First-principles data

HSE06 hybrid DFT predicts that orthorhombic Cd1 Se4 Te1 Zn4 (Imm2, orthorhombic) has a unit cell volume of 507.2 Å³ and a number of atoms in the cell of 20. EAM (force field) predicts that FePd3Au (C2/c) has a volume of the unit cell (20 atoms) of 290.6 Å³. optB88-vdW predicts that YAlCl6 (C2) has a unit cell volume (Z = 2) of 408.7 Å³. PET-MAD-S 1.6 (machine-learned potential) predicts that rhombohedral Al3 Ga2 P2 Sb3 (R3m, rhombohedral) has a unit cell volume (hexagonal axes) of 764.0 Å³ and a number of atoms in the cell of 30. DFT (PBEsol) predicts that Na2CdPb (Cmcm) has a conventional cell volume of 449.3 Å³ and a number of formula units Z of 4. r2SCAN meta-GGA gives orthorhombic B1 H5 Mg1 (I2₁2₁2₁, orthorhombic) a unit cell volume of 438.8 Å³ and a number of formula units Z of 4. MACE-MPA-0 (machine-learned potential) gives Mg2ZnHgSTe3 (Pmm2) a unit-cell volume of 249.4 Å³, a number of formula units Z of 1 and a volume per atom of 31.18 Å³. DFT (PBEsol) predicts that cubic Ag4 Pd1 Sc1 (F4̄3m, cubic) has a unit cell volume (24 atoms) of 420.9 Å³. r2SCAN meta-GGA gives monoclinic Ni4 Sc2 Zr3 (P2₁/c, monoclinic) a cell volume of 314.8 Å³ and a number of atoms in the cell of 18. PET-OMat-S (machine-learned potential) gives tetragonal Al6 Ga1 Sb7 (I4̄m2, tetragonal) a unit cell volume (Z = 2) of 845.5 Å³. r2SCAN meta-GGA gives α-vanadia (Pmmn, orthorhombic) a cell volume (Z = 2) of 175.7 Å³. PET-OMat-S (machine-learned potential) predicts that tetragonal Ag2 Ca3 In1 (P4/mmm, tetragonal) has a unit cell volume (Z = 1) of 160.6 Å³. PBE+U predicts that monoclinic Mg1 O9 Pb3 V2 (Cm, monoclinic) has a volume of the unit cell of 465.3 Å³ and a number of formula units Z of 2. DFT (PBEsol) gives hexagonal Cd2 P1 Ti6 (P6̄2m, hexagonal) a cell volume of 151.6 Å³ and a number of formula units Z of 1. DFT-LDA predicts that cubic Na1 Rb1 S1 (F4̄3m, cubic) has a volume of the unit cell of 355.9 Å³ and a number of formula units Z of 4. r2SCAN+rVV10 gives trigonal Br1 Ga1 Mg1 Se2 (P3̄m1, trigonal) a cell volume V of 247.8 Å³ and a number of formula units Z of 2. r2SCANh gives tetragonal Cu1 In2 P1 Se2 (I4̄m2, tetragonal) a cell volume V of 298.3 Å³, a number of formula units Z of 2 and a volume per atom of 24.86 Å³. optB88-vdW predicts that orthorhombic Si4 Ti1 Zr1 (F222, orthorhombic) has a cell volume of 377.6 Å³ and a number of formula units Z of 4. MACE-MPA-0 (machine-learned potential) gives monoclinic In1 Se3 Y1 (P2₁/m, monoclinic) a cell volume V (Z = 2) of 321.0 Å³ and a volume per atom of 32.10 Å³. MACE-MPA-0 (machine-learned potential) predicts that CdHgPBr (Pmm2) has a unit-cell volume (Z = 1) of 124.0 Å³. GFN1-xTB (tight binding) gives CSi5 (Amm2) a unit cell volume (24 atoms) of 432.6 Å³. r2SCAN meta-GGA predicts that Pr3GaSe2 (C2/m) has a unit-cell volume of 678.0 Å³ and a number of formula units Z of 4. PET-MAD-S 1.6 (machine-learned potential) gives hexagonal vanadium mononitride (VN) (P6₃/mmc, hexagonal) a unit cell volume of 34.43 Å³ and a number of atoms in the cell of 4. PET-OMat-S (machine-learned potential) gives trigonal calcium magnesium nitride (CaMg₂N₂) (P3̄m1, trigonal) a volume of the unit cell (5 atoms) of 67.11 Å³.